* Sr2InIrO6 in #12: DFT (r2SCAN) bulk modulus 158 GPa
* monoclinic Ga2O3, C–Mg complex (C_O–Mg_Ga): PBE0 (remark: the host may rearrange around C_O–Mg_Ga(+3)) transition level above valence band (+3/+2) 2.76 eV
* Sr2AgGeSi2 in Fmmm: DFT (r2SCAN) mean Bader basin volume (Sr) 19.8 Å³, mean Bader basin volume (Ag) 26.6 Å³, mean Bader basin volume (Ge) 28.6 Å³, mean Bader basin volume (Si) 25.7 Å³
* Ca2NH in #227: DFT (r2SCAN) elastic constant (C11) 106 GPa, elastic constant (C12) 35.7 GPa, elastic constant (C44) 50.9 GPa
* PtP2O6F2 in #147, T/K = 300: r²SCAN+rVV10 lattice thermal conductivity within one 100 nm grain (a) 5.9 W/(m K), lattice thermal conductivity within one 100 nm grain (b) 5.9 W/(m K), lattice thermal conductivity within one 100 nm grain (c) 0.94 W/(m K)
* LaBS3 in #33, electrons in the conduction band: r²SCAN+SOC Seebeck coefficient at 900 K (doping 1e+18 per cm³) -800 μV/K, Seebeck coefficient at 900 K (doping 1e+19 per cm³) -602 μV/K, Seebeck coefficient at 900 K (doping 1e+20 per cm³) -403 μV/K, Seebeck coefficient at 900 K (doping 1e+21 per cm³) -203 μV/K
* Ca3Au2Sb2 in #12: r²SCAN+rVV10 colour CIELAB (L*) 70, colour CIELAB (a*) -2, colour CIELAB (b*) -9, colour CIELAB (C*) 9
* HfPb3O8 in #71: hybrid DFT (HSE06) calculated band gap 1.53 eV
* LaMg3As3 in #148, T/K = 600: r²SCAN+rVV10 cubic forces at classical thermal displacements percent of harmonic 27, four phonon percent of heat carrying phonons scattering 6, tunnelling percent of conductivity 9
* RuNF2 in #9: r²SCAN+rVV10 formation energy -1.15 eV/atom
* Ce3Sb2N2 in #12: DFT (r2SCAN) mean Bader basin volume (Ce) 19.7 Å³, mean Bader basin volume (Sb) 37.6 Å³, mean Bader basin volume (N) 14.3 Å³
* CaFe4Sb12 in #204: DFT (r2SCAN) nearest neighbours (Fe–Sb) 2.57 Å, nearest neighbours (Ca–Sb) 3.43 Å
* perovskite DyCrO3: r²SCAN+U electron mass (along a) 1.2 m_e, electron mass (along c) 1.2 m_e, electron mass (along b) 1.7 m_e
* Sr2PdHfO6 in P21/c: r²SCAN+SOC r2SCAN gap with the coupling 1.66 eV
* Ba4As2S in #227: r²SCAN+rVV10 electron density of states mass 0.42 m_e, effective density of conduction states at 300 K 6.9e+18 per cm³, distance to the next conduction band 0.57 eV, hole mass 3.8 m_e, hole density of states mass 5.5 m_e, effective density of valence states at 300 K 3.3e+20 per cm³
* AgInTeS in #9, F incorporated on the Te sublattice (F_Te): r²SCAN+rVV10 with HSE06 band edges transition level above valence band (+1/-1) 1.02 eV, transition level below conduction band (+1/-1) 0.13 eV
* VCoNiIr in #47: DFT (r2SCAN) magnetisation 0.21 T, spin polarisation at Fermi level -64 %
* Rb2PtCl6 in #225, Pt self-interstitial (Pt_i), in the growth regime where the defect forms most readily: r²SCAN+rVV10 with HSE06 band edges (remark: further charges may be stable) formation energy with Fermi level in mid gap 1.92 eV
* YAuIn in #189: DFT (r2SCAN) permittivity at 633 nm (ε1) 2.8, permittivity at 633 nm (ε2) 21
* SrCu3Zn in #74: DFT (r2SCAN) states at the Fermi level per eV per atom of its element (Sr 4d) 0.69, states at the Fermi level per eV per atom of its element (Cu 3d) 0.10, states at the Fermi level per eV per atom of its element (Zn 3d) 0.012
* In12Bi3Sb in #123: hybrid DFT (HSE06) calculated band gap with spin-orbit coupling 0.00 eV
* In2CrTeO8 in #65, T/K = 300: DFT (r2SCAN) cubic forces at classical thermal displacements percent of harmonic 14, four phonon percent of heat carrying phonons scattering 6, tunnelling percent of conductivity 2
* ordered ScSb0.75P0.25 in #65: DFT (r2SCAN) reflectance (450 nm) 46 %, reflectance (550 nm) 39 %, reflectance (633 nm) 41 %, reflectance (650 nm) 41 %
* Ba2Y2O5 in #123, electrons in the conduction band: r²SCAN+SOC highest power factor over relaxation time (300 K) 3.6 ×10¹⁰ W/(m K² s), highest power factor over relaxation time (600 K) 9.5 ×10¹⁰ W/(m K² s), highest power factor over relaxation time (900 K) 17 ×10¹⁰ W/(m K² s)
* Sr2GaIrO6 in #12: hybrid DFT (HSE06) sizes of the largest moments within atomic spheres (Ir) 0.89 μB, sizes of the largest moments within atomic spheres (O) 0.11 μB
* BaRh3Si2 in #74: DFT (r2SCAN) elastic constant (C11) 288 GPa, elastic constant (C12) 96.4 GPa, elastic constant (C13) 112 GPa, elastic constant (C22) 242 GPa, elastic constant (C23) 73.3 GPa, elastic constant (C33) 240 GPa
* RbFe(SO4)2 in P-3, at 300 K: r²SCAN+U median speed (heat carriers) 2.5 km/s
* SrSeO3 in #14: DFT (r2SCAN) bulk over shear modulus 1.94, longitudinal sound speed 4.46 km/s, transverse sound speed 2.47 km/s, mean sound speed 2.75 km/s, Debye temperature 325 K, minimum lattice thermal conductivity 0.82 W/(m K)
* Ba3LaPt2O9 in #15: DFT (r2SCAN) states at Fermi level with spin-orbit coupling 0.38 per eV per atom
* ScInZnSe3 in P21/m, (010) surface, 7.7 Å film: hybrid DFT (HSE06) surface ionization energy 5.21 eV
* chalcopyrite MgSnP2: r²SCAN+rVV10 shear modulus 29.1 GPa, Young's modulus 76.3 GPa
* C26H24Cl2CoN8O10S2 in P-1: r²SCAN+rVV10 mean Bader basin volume (Cl) 5.4 Å³